{"formula": "CoNi5Al2", "sg": "I4/mmm", "xc": "MEAM (force field)", "unit cell volume [Å³]": 183.0, "number of formula units Z": 2}
{"formula": "Ru4FeIr4", "sg": "I4/mmm", "xc": "r2SCAN meta-GGA", "remark": "doubtful", "cell volume V (Z = 2) [Å³]": 246.7, "volume per atom [Å³]": 13.71}
{"formula": "Fe4Co3PtNi2", "sg": "P4mm", "xc": "EAM (force field)", "unit-cell volume (10 atoms) [Å³]": 114.7}
{"formula": "Gd2MnNi2", "sg": "Immm", "xc": "DFT (PBEsol)", "cell volume (Z = 2) [Å³]": 177.2, "volume per atom [Å³]": 17.72}
{"formula": "BeGeBr4", "sg": "Cmcm", "xc": "r2SCAN+rVV10", "unit cell volume [Å³]": 685.9, "number of formula units Z": 4, "volume per atom [Å³]": 28.58}
{"formula": "Cd3Zn3S4Te2", "sg": "P3m1", "xc": "DFT (PBEsol)", "cell volume [Å³]": 297.1, "number of formula units Z": 1, "volume per atom [Å³]": 24.75}
{"formula": "HgTe2", "sg": "P-421m", "xc": "r2SCAN+rVV10", "unit-cell volume [Å³]": 201.7, "number of atoms in the cell": 6, "volume per atom [Å³]": 33.61}
{"formula": "Tl2SiCl6", "sg": "Fm-3m", "xc": "PET-OMat-S (machine-learned potential)", "unit-cell volume [Å³]": 984.8, "number of atoms in the cell": 36}
{"formula": "Ca2SnTe3", "sg": "C2/m", "xc": "PET-OMAD-S (machine-learned potential)", "cell volume V (Z = 2) [Å³]": 376.4}
{"formula": "InBN2", "sg": "P3m1", "xc": "MS2", "unit cell volume [Å³]": 41.34, "number of atoms in the cell": 4, "volume per atom [Å³]": 10.33}
{"formula": "Mn3Pt", "sg": "Pm-3m", "xc": "r2SCAN meta-GGA", "remark": "doubtful", "conventional cell volume (Z = 1) [Å³]": 60.88}
{"formula": "La2Cu3Sn", "sg": "Fmmm", "xc": "r2SCAN meta-GGA", "cell volume [Å³]": 1118, "number of atoms in the cell": 48}